When InAl4SbAs4 (space group R3m) (-1% biaxial strain in the (11-20) plane) is calculated with HSE06, the lowest Γ-point phonon frequency excluding acoustic modes (imaginary reported as negative) is 39.77 1/cm. When Al4Sc4Y5 (space group C2/m, #12) is calculated with r²SCAN, the electronic DOS at the Fermi energy is 0.78 per eV per atom. We ran r²SCAN on LaCu2Al (space group R-3m) and found that its CIELAB lightness L* is 78, its CIE a* is 5, its b* is 6 and its chroma (C*_ab) is 8. When Mg3Hg2Se5 (space group I-4m2) is calculated with r2SCAN+rVV10, the B_0 is 52 GPa. When VBiCa2O6 (space group Cmc21, #36) is calculated with r2SCAN + spin-orbit coupling, the valence-band spin splitting is 3 meV and the conduction band spin-splitting energy is 66 meV. When Y4RuIr (space group C2/c) is calculated with r²SCAN, the E_f is -0.54 eV atom⁻¹. We ran r²SCAN on Ti2HfSc5N8 (space group C2/m, #12) and found that its spectral width of the transparent region above the lowest plasmon frequency is 0.00 eV, its hyperbolic window width ΔE is 0.00 eV, its C* value in CIELAB colour space is 19, its lightness in CIE L*a*b* colour space is 42, its a* value is 0.00 and its b* value is -19. We ran r²SCAN on Rh6Ga5 (space group Immm) and found that its ε″ (interband, 0.5 eV) is 24, its ε″ (interband, 0.75 eV) is 20, its ε″ (interband, 1 eV) is 18, its ε″ (interband, 1.25 eV) is 15, its ε″ (interband, 1.5 eV) is 16 and its ε″ (interband, 2 eV) is 16. We ran r²SCAN on DyGaO3 (dysprosium orthogallate) (space group Pnma, #62) and found that its ratio of bulk modulus to shear modulus is 2.14, its speed of sound (longitudinal) is 6.24 km/s, its v_t is 3.35 km/s, its v_m is 3.74 km/s, its θ_D is 502 K and its κ_ph,min is 1.5 W/(m·K). When ThFe2SiC (space group Cmcm) is calculated with r²SCAN, the B_0 is 144 GPa. We ran r2SCAN with HSE06 band edges on an O substitutional on P in Be2Ge2AsP3 (space group C2, #5) (site 2b at 0 0.78 0.5, in the growth that favours it most) and found that its defect formation energy E^f for a mid-gap Fermi level is 3.66 eV. When Pt3Sc2Si2 (space group Pbam, #55) is calculated with r²SCAN, the CIELAB lightness L* is 77, the CIE a* is 0.00, the b* is 5 and the chroma (C*_ab) is 5. We ran r²SCAN on Mg2BPN4 (space group I-4, #82) and found that its shear modulus G is 119 GPa and its E is 301 GPa. We ran DD-r2SCANH on Sn2PtS6 (space group C2/m) (-1.5% biaxial strain in the (001) plane, other dimensions held) and found that its calculated electronic band gap is 2.31 eV. When Li2Ba2Pb7P12O40 (space group P-1, #2) is calculated with r2SCAN shifted to the HSE06 gap + spin-orbit coupling, the refractive index n (λ → ∞) is 1.80, the high-frequency dielectric constant is 3.24, the real part of the complex refractive index at 589 nm is 1.83, the Δn(λ → ∞) is 0.015, the double refraction for 589 nm light is 0.017 and the constringence is 38. When Cd2MnO3 (space group P63mc) is calculated with PBEsol (remark: not the ground state), the lowest Γ-point phonon frequency excluding acoustic modes (imaginary reported as negative) is 25.63 1/cm. We ran r²SCAN on Cu2CrTe3 (space group C2/m) and found that its magnetic moment is 0.00 μB per atom. When AuNdAs2 (space group Pnma, #62) is calculated with r²SCAN, the ε_1 at 633 nm is 13 and the ε″(633 nm) is 20. When electrons in Cu2HgGeSe3S (space group Cm) is calculated with HSE06 + spin-orbit coupling, the maximum power factor per unit relaxation time (PF/τ) for Seebeck magnitudes ≥ 100 μV/K at 300 K is 1.2 ×10¹⁰ W/(m K² s) and the maximum power factor per unit relaxation time (PF/τ) for Seebeck magnitudes ≥ 100 μV/K at 600 K is 3.1 ×10¹⁰ W/(m K² s). We ran r2SCAN+rVV10 on a cubic Sc2O3(110)/cubic C(110) stack and found that its smallest cross-interface atomic separation is 1.44 Å. When an As vacancy defect in α-bismuth orthoarsenate (in the growth that favours it most) is calculated with r2SCAN with HSE06 band edges, the formation energy in the +2 charge state with the Fermi level at the valence band maximum is 0.89 eV, the formation energy in the 0 charge state with the Fermi level at the valence band maximum is 4.71 eV, the formation energy in the -1 charge state with the Fermi level at the valence band maximum is 6.42 eV, the formation energy in the -2 charge state with the Fermi level at the valence band maximum is 8.97 eV, the formation energy in the -3 charge state with the Fermi level at the valence band maximum is 11.61 eV and the formation energy in the -5 charge state with the Fermi level at the valence band maximum is 15.79 eV. We ran r²SCAN on Ga4Pt6Ba (space group P-6m2, #187) and found that its mean atoms-in-molecules (AIM) basin volume for Ba is 21.9 Å3, its mean atoms-in-molecules (AIM) basin volume for Pt is 19.9 Å3 and its mean atoms-in-molecules (AIM) basin volume for Ga is 11.8 Å3. When ZnNi2Fe (space group Pmmm, #47) is calculated with r²SCAN, the plasma energy is 6.49 eV, the root mean square (RMS) electron velocity on the Fermi surface is 6.01 ×10⁵ m/s, the electrical resistivity times electron MFP is 8.10 ×10⁻¹⁶ Ω m², the lowest Drude plasma frequency is 5.80 eV, the maximum plasma frequency is 7.06 eV and the resistivity × MFP along the best axis is 6.76 ×10⁻¹⁶ Ω m². We ran r²SCAN on Fe-B-Ta metallic glass (26 at.% B and 10 at.% Ta, balance Fe) (remark: a learned potential made the glass) and found that its isochoric specific heat capacity from harmonic phonons at 100 K is 0.188 J g⁻¹ K⁻¹, its isochoric specific heat capacity from harmonic phonons at 150 K is 0.267 J g⁻¹ K⁻¹, its isochoric specific heat capacity from harmonic phonons at 200 K is 0.317 J g⁻¹ K⁻¹, its isochoric specific heat capacity from harmonic phonons at 250 K is 0.350 J g⁻¹ K⁻¹, its isochoric specific heat capacity from harmonic phonons at 300 K is 0.372 J g⁻¹ K⁻¹ and its isochoric specific heat capacity from harmonic phonons at 400 K is 0.398 J g⁻¹ K⁻¹.